Q: What does r2SCAN give for tetragonal Cr3V2 (space group I4/mmm)?
A: The mean Bader charge (V) is 0.45 e and the mean Bader charge (Cr) is -0.30 e.

Task: estimate the HSE06 + SOC result for valence-band holes in monoclinic V2Ca3O8 (space group C2/m).
Answer: highest power factor over relaxation time (300 K) 12 ×10¹⁰ W/(m K² s), highest power factor over relaxation time (600 K) 24 ×10¹⁰ W/(m K² s) and highest power factor over relaxation time (900 K) 28 ×10¹⁰ W/(m K² s)

Q: What does r2SCAN+rVV10 shifted to the HSE06 gap give for triclinic MgB4O5(OH)4·7H2O (space group P-1)?
A: The refractive index at 589 nm (at 30° from b) is 1.46, the refractive index at 589 nm (at 27° from c) is 1.49 and the refractive index at 589 nm (at 40° from a) is 1.50.

Task: estimate the r2SCAN result for trigonal Zn2Ni3Ge (space group P-3m1).
Answer: elastic constant (C11) 283 GPa, elastic constant (C12) 140 GPa, elastic constant (C13) 101 GPa, elastic constant (C33) 310 GPa, elastic constant (C44) 39.5 GPa and elastic constant (C14) 43.1 GPa

Q: What does r2SCAN+U give for monoclinic K2Co3(P2O7)2·2H2O (space group P21/c)?
A: The field gradient Vzz (K) is -1.06 ×10²¹ V/m², the field gradient's asymmetry (K) is 0.80, the quadrupole coupling size (K) is 1.55 MHz and the highest NQR line (K) is 0.855 MHz.

Q: What does r2SCAN+rVV10 shifted to the HSE06 gap give for orthorhombic Na2S·5H2O (space group Cmcm)?
A: The refractive index at 589 nm (along a) is 1.66, the refractive index at 589 nm (along b) is 1.61 and the refractive index at 589 nm (along c) is 1.67.

Task: estimate the r2SCAN+rVV10 result for triclinic C14H22I2N2O4PtS2 (space group P-1).
Answer: field gradient Vzz (N) -3.66 ×10²¹ V/m², field gradient's asymmetry (N) 0.12, quadrupole coupling size (N) 1.81 MHz, highest NQR line (N) 1.41 MHz, field gradient Vzz (S) -20.0 ×10²¹ V/m² and field gradient's asymmetry (S) 0.41

Q: What does HSE06 + SOC give for valence-band holes in triclinic CaNa2P2O7 (space group P-1) (remark: The holes are so heavy that they may hop rather than move in bands, which the calculation assumes)?
A: The Seebeck coefficient at 900 K (doping 1e+18 per cm³) is 885 μV/K, the Seebeck coefficient at 900 K (doping 1e+19 per cm³) is 686 μV/K, the Seebeck coefficient at 900 K (doping 1e+20 per cm³) is 488 μV/K and the Seebeck coefficient at 900 K (doping 1e+21 per cm³) is 289 μV/K.

Q: What does LDA give for CaTi2In2Ga2 (space group Imm2)?
A: The density of states within about 0.4 eV of the Fermi level is 0.745 states/eV per atom and the energy of mixing from CaTi2Ga4 and CaTi2In4 in the I4/mmm structure is 31.80 meV/atom.

Q: What does PBEsol give for trigonal Al5InP3Sb3 (space group P3m1) (+1.6% isotropic strain within the (0001) plane)?
A: The volume is 26.0 Å³/atom.

Q: What does r2SCAN give for orthorhombic TaCa3N3 (space group Cmcm)?
A: The rms displacement along one axis at 0 K (Ca) is 0.048 Å, the rms displacement along one axis at 0 K (Ta) is 0.029 Å and the rms displacement along one axis at 0 K (N) is 0.061 Å.

Task: estimate the r2SCAN result for orthorhombic MoP2 (space group Cmc21).
Answer: mean Bader charge (Mo) 0.89 e and mean Bader charge (P) -0.45 e

Task: estimate the r2SCAN result for tetragonal Ga3AuBa (space group I4mm).
Answer: lowest optical phonon at the zone centre (negative if imaginary) 68.32 cm⁻¹

Q: What does r2SCAN give for tetragonal AcBa2KF8 (space group I-4m2)?
A: The volume is 19.1 Å³/atom.

Task: estimate the r2SCAN+rVV10 result for monoclinic PaAg2Tl2Se4 (space group C2/m).
Answer: mean electron mass 0.34 m_e

Task: estimate the r2SCAN result for monoclinic ScY7O12 (space group C2/c).
Answer: static permittivity 13.5

Q: What does HSE06 + SOC give for holes in MgHgSn2As4 (space group I-4)?
A: The Seebeck coefficient at 600 K (doping 1e+18 per cm³) is 463 μV/K, the Seebeck coefficient at 600 K (doping 1e+19 per cm³) is 367 μV/K, the Seebeck coefficient at 600 K (doping 1e+20 per cm³) is 190 μV/K and the Seebeck coefficient at 600 K (doping 1e+21 per cm³) is 80 μV/K.

Task: estimate the HSE06 + SOC result for n-type carriers in cubic AlRhFeTi (space group F-43m).
Answer: Seebeck coefficient at 600 K (doping 1e+18 per cm³) -779 μV/K, Seebeck coefficient at 600 K (doping 1e+19 per cm³) -581 μV/K, Seebeck coefficient at 600 K (doping 1e+20 per cm³) -383 μV/K and Seebeck coefficient at 600 K (doping 1e+21 per cm³) -190 μV/K

Q: What does r2SCAN give for monoclinic Ga3ZnCa2 (space group Cm)?
A: The bulk modulus is 56 GPa.

Q: What does r2SCAN give for rhombohedral Al4CdP4Se (space group R3m)?
A: The largest Pockels coefficient is 1.44 pm/V, the largest n3r is 29.4 pm/V and the largest n3r over the permittivity along the field is 2.96 pm/V.

Task: estimate the rVV10 result for trigonal GaIn2TeSe2 (space group P3m1) (+1.6% uniaxial strain parallel to [11-20]) (remark: without LO-TO splitting).
Answer: top optical phonon 237 cm-1

Task: estimate the PBEsol result for monoclinic SnCuLaS3 (space group P21/m).
Answer: lowest optical phonon at the zone centre (negative if imaginary) 44.10 cm⁻¹, mean electronic relative permittivity 9.447 and long-wavelength refractive index (mean over directions) 3.074

Q: What does r2SCAN give for orthorhombic IrPtBa2N2 (space group Pmmm)?
A: The bulk modulus is 107 GPa.

Task: estimate the HISS result for a film with its surfaces parallel to the (100) planes of RhMnSrGe2 (thickness of about 8 Å, with substitution of the outermost Mn by Ti).
Answer: net moment 0.50 μB/atom

Q: What does r2SCAN+rVV10 give for monoclinic FeN2F2 (space group C2/m)?
A: The nearest neighbours (N–N) is 1.08 Å and the nearest neighbours (Fe–F) is 2.07 Å.

Task: estimate the r2SCAN + SOC result for tetragonal V2BaP2 (space group I4/mmm).
Answer: orbital moments (spins along [1 −1 0], V) -0.017 μB and orbital moments (spins along c, V) -0.009 μB

Task: estimate the r2SCAN+rVV10 result for Ca2SnBr6 (space group P-31m).
Answer: mean phonon frequency (Ca) 175 cm-1, mean phonon frequency (Sn) 85 cm-1 and mean phonon frequency (Br) 93 cm-1

Q: What does r2SCAN give for the (100) surface of Mg2Si2As3P (space group C2) (ending in half a plane of As over MgSi)?
A: The surface energy is 1.01 J/m2.

Q: What does r2SCAN+rVV10 give for orthorhombic TaCu3Te2Se2 (space group Cmm2)?
A: The rms displacement along one axis at 0 K (Cu) is 0.049 Å, the rms displacement along one axis at 0 K (Ta) is 0.030 Å, the rms displacement along one axis at 0 K (Te) is 0.038 Å and the rms displacement along one axis at 0 K (Se) is 0.042 Å.

Q: What does r2SCAN give for rhombohedral TiAl2MgO6 (space group R3) (remark: signs depend on the cell's orientation)?
A: The ions' part of the Pockels coefficient (r33) is -2.63 pm/V, the ions' part of the Pockels coefficient (r11) is -1.54 pm/V, the ions' part of the Pockels coefficient (r22) is 0.83 pm/V, the ions' part of the Pockels coefficient (r13) is 0.49 pm/V, the ions' part of the Pockels coefficient (r51) is -0.55 pm/V and the ions' part of the Pockels coefficient (r41) is -0.32 pm/V.

Q: What does r2SCAN give for tetragonal SnNi4Sr2Ge3 (space group P-4m2)?
A: The interband ε2 (3 eV) is 7.5 and the interband ε2 (5 eV) is 6.4.

Task: estimate the r2SCAN with HSE06 band edges result for a substitutional Mg impurity at the Al site in hexagonal AlAgO2 (space group P63/mmc) (assuming phase equilibrium with the bulk decomposition products) (remark: further charges may be stable).
Answer: formation energy with Fermi level in mid gap 0.66 eV